Simulation summary

## La6InAgZn4 in I4/mmm
r2SCAN results
frequency of the lowest Γ-point optical mode (negative values denote imaginary frequencies): 26.39 1/cm

## SnSrO2 in #59
r2SCAN results
frequency of the lowest Γ-point optical mode (negative values denote imaginary frequencies): 44.98 1/cm
mean high-frequency relative permittivity: 5.007
orientationally averaged refractive index in the long-wavelength limit: 2.238

## ordered Cd0.4Hg0.6Se in #160
r2SCAN results
frequency of the lowest Γ-point optical mode (negative values denote imaginary frequencies): 17.18 1/cm

## Sn2AuAg in #123, on the lattice of AgInSn2
WC results
frequency of the lowest Γ-point optical mode (negative values denote imaginary frequencies): 14.89 1/cm

## BaO3 in #41, at 7.5 GPa
PBEsol results
frequency of the lowest Γ-point optical mode (negative values denote imaginary frequencies): -43.86 1/cm
mean high-frequency relative permittivity: 3.470
orientationally averaged refractive index in the long-wavelength limit: 1.863

## 1T-VSe2, -1.6% biaxial strain in the (0001) plane
LDA results
remark: doubtful
frequency of the lowest Γ-point optical mode (negative values denote imaginary frequencies): 154.3 1/cm

## Sr2PtCu in R3m, on the lattice of Sr2NiCu
PBEsol results
frequency of the lowest Γ-point optical mode (negative values denote imaginary frequencies): 81.07 1/cm

## Ta6O in C2/m, at 5 GPa
PBEsol results
frequency of the lowest Γ-point optical mode (negative values denote imaginary frequencies): 95.76 1/cm

## NaSrN in #107
WC results
frequency of the lowest Γ-point optical mode (negative values denote imaginary frequencies): -50.59 1/cm

## ZnAl2O4 spinel in Fd-3m, -2.25% uniaxial strain along [110]
r2SCAN results
frequency of the lowest Γ-point optical mode (negative values denote imaginary frequencies): 191.5 1/cm

## Ba4GeS5 in #79
r2SCAN results
frequency of the lowest Γ-point optical mode (negative values denote imaginary frequencies): -84.22 1/cm
mean high-frequency relative permittivity: 5.121
orientationally averaged refractive index in the long-wavelength limit: 2.263
linear birefringence (e-ray index minus o-ray index): -0.145

## LiIrTe2 in P63/mmc
PBEsol results
frequency of the lowest Γ-point optical mode (negative values denote imaginary frequencies): -43.54 1/cm

## BiTeF in #156
SevenNet-0+D3(BJ) (machine-learned potential) results
remark: doubtful: it relaxed to a cell whose proportions differ from the given one's by over 8%
frequency of the lowest Γ-point optical mode (negative values denote imaginary frequencies): 80.83 1/cm

## CsBrF2 in #166
PBEsol results
frequency of the lowest Γ-point optical mode (negative values denote imaginary frequencies): 64.71 1/cm
mean high-frequency relative permittivity: 2.758
orientationally averaged refractive index in the long-wavelength limit: 1.661
linear birefringence (e-ray index minus o-ray index): 0.228

## Hg2Mn2MgTe5 in #44, on the lattice of MgCd2Hg2Te5
PBEsol results
frequency of the lowest Γ-point optical mode (negative values denote imaginary frequencies): 22.02 1/cm

## BaMn2P2 in P-3m1
HSE06 results
remark: doubtful: it relaxed to a cell whose proportions differ from the given one's by over 8%
frequency of the lowest Γ-point optical mode (negative values denote imaginary frequencies): 91.87 1/cm